formula	symmetry	method	result
B4As3P	Cm	HSE	volume 13.0 Å³/atom
Ta2VSn	Ama2	r²SCAN	ρ 12.5 g cm⁻³
ZrGeSi	Cmcm	GGA-PBEsol	bulk modulus B 128 GPa
KAg2MnCl8	P-1	r2SCAN+U+rVV10 shifted to the HSE06 gap	zero-frequency electronic refractive index 2.37; ε_inf 5.63; n(589 nm) 2.67; long-wavelength birefringence 0.707; optical anisotropy Δn (589 nm) 0.835; E_onset (direct absorption, α = 1/μm) 1.45 eV
TlV(SeO4)2	C2/m	r²SCAN	density-of-states mass of conduction electrons 5.4 m₀; conduction-band effective DOS at 300 K 3.1e+20 cm^-3; CB1–CB2 separation within the CBM spin channel 1.00 eV; hole effective mass 16 m₀; density of states effective mass of holes 12 m₀; N_v at 300 K 1e+21 cm^-3
MnNi4Zn	C2/m	r²SCAN	⟨V_Bader⟩(Mn) 10.4 Å^3; ⟨V_Bader⟩(Ni) 11.7 Å^3; ⟨V_Bader⟩(Zn) 11.0 Å^3
CsNaSi2O5	Pna21	r²SCAN	hole effective mass along c 38 m₀
hexagonal ZrNi3(10-10)/orthorhombic CuTe(001) junction	-	r2SCAN+rVV10	interfacial work of separation 1.57 J/m^2; smallest cross-interface atomic separation 2.47 Å; contact potential difference V_CPD -0.713 eV